When UFe2Zn20 (Fd-3m) is calculated with r2SCAN, the absolute local spin moment on U including SOC is 2.20 μB and the total spin mag. moment incl. SO coupling is 0.96 μB per formula unit.
When a neutral O vacancy in wurtzite cobalt(II) oxide (P63mc) (O-rich chemical potentials) is calculated with r²SCAN+U, the change in total magnetic moment is 0.0 μB.
When a F vacancy in KH4F5 (I41/a) (4b (0 0.25 0.62), allowed μ_i giving the lowest defect E_form) is calculated with r²SCAN with HSE06 band edges, the formation energy (charge +1, Fermi level at VBM) is -4.17 eV and the formation energy (charge -1, Fermi level at VBM) is 9.61 eV.
We ran r²SCAN+rVV10 on Rb3Ac3NpS8 (R-3m) and found that its electron density-of-states effective mass is 7.3 m0, its 300 K effective density of conduction-band states N_C is 4.9e+20 cm^-3, its ΔE to next CB (same spin) is 0.02 eV, its E_CBM(opposite spin) − E_CBM is 0.72 eV, its m_h* is 2.2 m0 and its m_dh* is 1.4 m0.
When YbBe2Si2 (P4/nmm) is calculated with r2SCAN, the V/N is 14.2 Å³ per atom.
We ran HSE06 on TlMnCrO6 (C2) and found that its calculated energy gap is 1.27 eV.
When CaFe2PN (Cmcm) is calculated with r2SCAN, the C44 is 87.1 GPa, the C55 is 100 GPa and the C66 is 81.3 GPa.
We ran r2SCAN on TlPt(SO4)2 (C2/m) and found that its total magnetic moment per atom is 0.00 μB/atom.
We ran r²SCAN+rVV10 on Ba2Sr3LaTe6 (C2/m) and found that its occupation n_5p per Ba atom is 6.0, its DOS-weighted average of E − E_F over occupied Ba 5p states is -14.64 eV, its occupation n_5d per La atom is 2.0, its occupation n_4f per La atom is 0.2, its DOS-weighted average of E − E_F over occupied La 4f states is -2.85 eV and its occupation n_5s per Te atom is 1.8.
When the GaAs/In0.0625Ga0.9375As0.75P0.25 heterojunction grown on GaAs(001) is calculated with HSE06 with spin–orbit coupling, the CBO (In0.0625Ga0.9375As0.75P0.25 − GaAs) is 0.0507 eV, the VBO (GaAs − In0.0625Ga0.9375As0.75P0.25) is 0.0747 eV, the calculated band gap E_g of GaAs is 1.30 eV and the calculated band gap E_g of In0.0625Ga0.9375As0.75P0.25 is 1.43 eV.
When an orthorhombic Sb2S3 (100)/orthorhombic SnS (100) stack is calculated with r²SCAN+rVV10, the work of separation per unit area is 0.276 J m⁻², the minimum atom–atom distance between film and substrate is 3.36 Å and the interface dipole (ID) is 0.0621 eV.
We ran r²SCAN+rVV10 shifted to the HSE06 gap on S2O5F2 (P-421c) and found that its real part of the refractive index at 589 nm with the electric field perpendicular to c is 1.52 and its n (E ∥ c, λ = 589 nm) is 1.56.
We ran r2SCAN on Ti2TaIn (P4/mmm) (remark: metallic, and in good metals electrons carry most of the heat) and found that its electronic contribution to the thermal conductivity (WF law, PBEsol, 300 K) is 22 W/(m·K), its K/μ is 1.97, its longitudinal wave velocity is 4.75 km s⁻¹, its shear-wave speed c_s is 2.61 km s⁻¹, its Debye sound velocity v_D is 2.91 km s⁻¹, its Θ_D is 329 K and its κ_min is 0.80 W/(m·K).
When CuCd2Cl6 (C2/m) is calculated with r²SCAN+rVV10, the area-normalized exfoliation energy is 12.4 meV/Å², the E_exfoliation is 50 meV per atom, the E_exf (lower-energy stacking) is 12.8 meV/Å² and the ionization potential (IP) of the isolated layer is 7.07 eV.
We ran r2SCAN on Y2NiRh2Si3 (Amm2) and found that its C44 is 76.3 GPa, its C55 is 73.7 GPa and its C66 is 108 GPa.
We ran r2SCAN on Zr2Fe21B6 (Fm-3m) and found that its V/N is 10.9 Å³ per atom.